Task: estimate the DFT-PBEsol result for triclinic YSc₅WO₁₂ (space group P1).
Answer: volume of the conventional unit cell (19 atoms) 219.4 Å³

Q: What does r2SCAN+SOC give for trigonal MgYAlGe₂ (space group P3m1)?
A: The volume of the conventional unit cell (Z = 1) is 108.8 Å³.

Task: estimate the r2SCAN+rVV10 result for CsCl-type SrTe (space group Pm-3m).
Answer: volume of the conventional unit cell (Z = 1) 66.54 Å³

Q: What does hybrid DFT (HSE06) give for tetragonal lithium calcium germanate (Li₂CaGeO₄) (space group I4̄2m)?
A: The volume of the conventional unit cell (Z = 2) is 174.1 Å³.

Task: estimate the DFT-PBEsol result for monoclinic IrPt₃Si₄ (space group Pm).
Answer: volume of the conventional unit cell (Z = 1) 117.2 Å³

Q: What does DFT (r2SCAN) give for tetragonal ZrCr₂Al₄ (space group I4/mmm)?
A: The volume of the conventional unit cell is 222.0 Å³ and the number of atoms in the cell is 14.

Task: estimate the DFT-PBE result for tetragonal lead titanate.
Answer: volume of the conventional unit cell (Z = 1) 70.18 Å³

Q: What does DFT-PBEsol give for rhombohedral CrV₂MoO₆ (space group R3)?
A: The volume of the conventional unit cell (hexagonal axes) is 286.7 Å³, the number of formula units Z is 3 and the volume per atom is 9.556 Å³.

Q: What does DFT-PBE give for In2AsSb (space group P-4m2)?
A: The volume of the conventional unit cell is 132.2 Å³, the number of atoms in the cell is 4 and the volume per atom is 33.04 Å³.

Q: What does HSE03 give for rhombohedral Ba₃PtAu₂As₃ (space group R32)?
A: The volume of the conventional unit cell (hexagonal axes, 27 atoms) is 733.0 Å³ and the volume per atom is 27.15 Å³.

Q: What does DFT (r2SCAN) give for tetragonal PdCuBe₂ (space group P4/mmm)?
A: The volume of the conventional unit cell (4 atoms) is 41.64 Å³.

Task: estimate the DFT (r2SCAN) result for lutetium cobaltite perovskite.
Answer: volume of the conventional unit cell (Z = 4) 198.2 Å³ and volume per atom 9.910 Å³